Simulation summary

r2SCAN+rVV10 run on Bi1 I2 La1 Y1 (P3m1) finished: Y–Bi nearest-neighbor distance = 3.07 Å, Y–I nearest-neighbor distance = 3.18 Å, La–Bi nearest-neighbor distance = 3.22 Å, La–I nearest-neighbor distance = 3.29 Å
r2SCAN run on La6FeSn2S14 (P3) finished: Sn–S nearest-neighbor distance = 2.35 Å, Fe–S nearest-neighbor distance = 2.59 Å, La–S nearest-neighbor distance = 2.83 Å
r2SCAN run on Se3 V2 (P-1) finished: V–Se nearest-neighbor distance = 2.45 Å
r2SCAN run on CaCuSn (Imm2) finished: Cu–Sn nearest-neighbor distance = 2.65 Å, Ca–Cu nearest-neighbor distance = 3.10 Å, Ca–Sn nearest-neighbor distance = 3.17 Å
r2SCAN run on Ga3 Pt4 Ta1 Y2 (P-4m2) finished: Pt–Ga nearest-neighbor distance = 2.46 Å, Ta–Pt nearest-neighbor distance = 2.59 Å, Y–Ga nearest-neighbor distance = 3.14 Å
r2SCAN+rVV10 run on Sr3AuN (Pm-3m) finished: Sr–N nearest-neighbor distance = 2.57 Å, Sr–Au nearest-neighbor distance = 3.63 Å
r2SCAN+rVV10 run on Cl6 Na1 Pb1 Y1 (P-31c) finished: Y–Cl nearest-neighbor distance = 2.64 Å, Na–Cl nearest-neighbor distance = 2.75 Å, Pb–Cl nearest-neighbor distance = 2.89 Å
r2SCAN+rVV10 run on NiPd2Se6 (C2/m) finished: Ni–Se nearest-neighbor distance = 2.38 Å, Pd–Se nearest-neighbor distance = 2.50 Å
r2SCAN run on Cu6 Mn1 Pd1 (P-6m2) finished: Cu–Cu nearest-neighbor distance = 2.55 Å, Mn–Cu nearest-neighbor distance = 2.60 Å, Pd–Cu nearest-neighbor distance = 2.60 Å
r2SCAN run on Ba6 O14 Tc3 (P3) finished: Tc–O nearest-neighbor distance = 1.81 Å, Ba–O nearest-neighbor distance = 2.61 Å
r2SCAN+rVV10 run on C9H14O5 (P21) finished: H–O nearest-neighbor distance = 0.98 Å, C–H nearest-neighbor distance = 1.09 Å, C–O nearest-neighbor distance = 1.21 Å
r2SCAN+U+rVV10 run on Cl9 K3 Na1 V2 (C2/m) finished: V–Cl nearest-neighbor distance = 2.36 Å, Na–Cl nearest-neighbor distance = 2.62 Å, K–Cl nearest-neighbor distance = 3.47 Å
r2SCAN run on In1 Ni2 Pr2 (P4/mbm) finished: Ni–Ni nearest-neighbor distance = 2.45 Å, Pr–Ni nearest-neighbor distance = 2.93 Å, Ni–In nearest-neighbor distance = 3.03 Å
r2SCAN+rVV10 run on C13H11CuN3O5S (P1) finished: Cu–O nearest-neighbor distance = 1.97 Å
r2SCAN run on Ag3AlF6 (silver hexafluoroaluminate) (Fm-3m) finished: Al–F nearest-neighbor distance = 1.79 Å, Ag–F nearest-neighbor distance = 2.32 Å
r2SCAN+rVV10 run on At1 Ba1 H1 O1 (Pnma) finished: O–H nearest-neighbor distance = 0.97 Å, Ba–O nearest-neighbor distance = 2.61 Å, H–At nearest-neighbor distance = 3.26 Å
r2SCAN+rVV10 run on La3Sb2P (Fddd) finished: La–P nearest-neighbor distance = 3.07 Å, La–Sb nearest-neighbor distance = 3.19 Å
r2SCAN run on As4 La2 Pd1 Pt3 (P-4m2) finished: Pt–As nearest-neighbor distance = 2.49 Å, Pd–As nearest-neighbor distance = 2.58 Å, La–Pd nearest-neighbor distance = 3.31 Å
r2SCAN run on TiPd3Au2 (Cmmm) finished: Ti–Pd nearest-neighbor distance = 2.73 Å, Pd–Au nearest-neighbor distance = 2.75 Å
r2SCAN run on Cu4 Mn1 Zn5 (P4/mmm) finished: Cu–Zn nearest-neighbor distance = 2.53 Å, Mn–Zn nearest-neighbor distance = 2.69 Å
r2SCAN+U run on Ag1 Cu2 F6 (C2/m) finished: Cu–F nearest-neighbor distance = 1.91 Å, Ag–F nearest-neighbor distance = 2.12 Å
r2SCAN run on Cu2 F9 Rb3 Zn1 (P-3m1) finished: Cu–F nearest-neighbor distance = 2.03 Å, Zn–F nearest-neighbor distance = 2.05 Å, Rb–F nearest-neighbor distance = 2.88 Å
r2SCAN run on Co3 Cr1 Hf2 (R-3m) finished: Co–Co nearest-neighbor distance = 2.47 Å, Cr–Co nearest-neighbor distance = 2.47 Å, Hf–Cr nearest-neighbor distance = 2.89 Å
r2SCAN+rVV10 run on CrSnSe4 (C2/m) finished: Cr–Se nearest-neighbor distance = 2.52 Å, Sn–Se nearest-neighbor distance = 2.68 Å